Calculated properties

We ran r2SCAN on cubic Ca8N4Se (F-43m, no. 216) and found that its electronic part of the relative permittivity (ε_el) is 7.85, its lattice contribution to the permittivity ε_latt is 7.65, its real part of the refractive index is 2.80, its linear birefringence is 0.000, its below-bandgap Fresnel reflectance is 0.225 and its electronic polarizability α_e is 49.7 Å³ per formula unit.

When Y2ZnRhO6 (P21/c) is calculated with HSE06, the electronic part of the relative permittivity (ε_el) is 5.55, the real part of the refractive index is 2.36, the linear birefringence is 0.113, the below-bandgap Fresnel reflectance is 0.163 and the electronic polarizability α_e is 16.4 Å³ per formula unit.